Computed values

| Formula | Symmetry | Functional | Result |
|---|---|---|---|
| Sr7Al10 | R-3m | DFT (r2SCAN) | first-neighbor distance r(Al–Al) 2.72 angstrom; NN Sr–Al separation 3.33 angstrom |
| monoclinic intermetallic CaAu$_{11}$Al | #12 | DFT (r2SCAN) | NN Au–Al separation 2.59 angstrom; first-neighbor distance r(Au–Au) 2.75 angstrom; NN Ca–Au separation 3.24 angstrom |
| Ba3PtGa2 | C2/c | DFT (r2SCAN) | first-neighbor distance r(Ga–Ga) 2.50 angstrom; NN Pt–Ga separation 2.53 angstrom; NN Ba–Pt separation 3.18 angstrom |
| hexagonal intermetallic Th$_7$Ru$_3$ | #186 | DFT (r2SCAN) | NN Th–Ru separation 2.82 angstrom |
| Y4MnSn8 | Pmm2 | DFT (r2SCAN) | NN Mn–Sn separation 2.57 angstrom; first-neighbor distance r(Sn–Sn) 2.93 angstrom; NN Y–Sn separation 3.15 angstrom |
| Tl2Tm2PaSe6 | C2/m | r2SCAN+rVV10 | NN Tm–Se separation 2.82 angstrom; NN Pa–Se separation 2.86 angstrom; NN Tl–Se separation 3.28 angstrom |
| RbK4H5 | C2/m | DFT (r2SCAN) | NN K–H separation 2.79 angstrom; NN Rb–H separation 2.92 angstrom |
| BaSnF4 | Amm2 | DFT (r2SCAN) | NN Sn–F separation 2.21 angstrom; NN Ba–F separation 2.69 angstrom |
| trigonal intermetallic Mg$_2$Ir$_3$Sn | #164 | DFT (r2SCAN) | NN Mg–Ir separation 2.66 angstrom; NN Ir–Sn separation 2.71 angstrom |
| Cu3AuAl2 | I41/amd | DFT (r2SCAN) | first-neighbor distance r(Cu–Cu) 2.52 angstrom; NN Cu–Al separation 2.64 angstrom; NN Cu–Au separation 2.64 angstrom |
| Ti2RuGa2 | P4/mbm | DFT (r2SCAN) | first-neighbor distance r(Ga–Ga) 2.47 angstrom; NN Ti–Ga separation 2.53 angstrom; NN Ru–Ga separation 2.57 angstrom |
| cubic intermetallic YMgPd$_2$ | #225 | DFT (r2SCAN) | NN Mg–Pd separation 2.91 angstrom; NN Y–Pd separation 2.91 angstrom |
| orthorhombic CrFe$_2$C (chromium iron carbide) | #62 | DFT (r2SCAN) | NN Fe–C separation 1.99 angstrom; NN Cr–C separation 2.03 angstrom |
| orthorhombic intermetallic AgZn$_2$Al | #47 | DFT (r2SCAN) | first-neighbor distance r(Zn–Zn) 2.63 angstrom; NN Ag–Al separation 2.68 angstrom |
| monoclinic intermetallic Sr$_2$Ag$_6$GaAl | #12 | DFT (r2SCAN) | NN Ag–Al separation 2.59 angstrom; NN Ag–Ga separation 2.60 angstrom; NN Sr–Ag separation 3.31 angstrom |
| orthorhombic intermetallic Ba$_3$Pt$_2$Zn | #62 | DFT (r2SCAN) | NN Pt–Zn separation 2.56 angstrom; NN Ba–Pt separation 3.17 angstrom |
| monoclinic F$_4$NaOV | #14 | DFT (r2SCAN) | NN V–O separation 1.57 angstrom; NN V–F separation 1.79 angstrom; NN Na–F separation 2.26 angstrom |
| monoclinic MnUF$_6$·3H$_2$O | #15 | r2SCAN+U | NN O–H separation 0.97 angstrom; NN H–F separation 1.70 angstrom; NN Mn–F separation 2.08 angstrom; NN U–F separation 2.24 angstrom |
| cubic intermetallic CaYCu$_2$ | #225 | DFT (r2SCAN) | NN Ca–Cu separation 3.01 angstrom; NN Y–Cu separation 3.01 angstrom |
| tetragonal Br$_2$FInMn | #123 | r2SCAN+U+rVV10 | NN Mn–F separation 2.00 angstrom; NN Mn–Br separation 2.73 angstrom; NN In–Br separation 3.39 angstrom |
| hexagonal Sc$_6$CuP$_2$ (scandium copper phosphide) | #189 | DFT (r2SCAN) | NN Sc–Cu separation 2.65 angstrom; NN Sc–P separation 2.74 angstrom |
| monoclinic Na$_4$Pd$_3$IrO$_8$ (sodium palladium iridium oxide) | #12 | DFT (r2SCAN) | NN Ir–O separation 1.99 angstrom; NN Pd–O separation 2.02 angstrom; NN Na–O separation 2.26 angstrom |
| tetragonal lanthanum antimonide | #123 | r2SCAN+rVV10 | NN La–Sb separation 3.42 angstrom |
| Sc4PdGa | Cm | DFT (r2SCAN) | NN Sc–Pd separation 2.72 angstrom; NN Pd–Ga separation 2.73 angstrom; NN Sc–Ga separation 2.78 angstrom |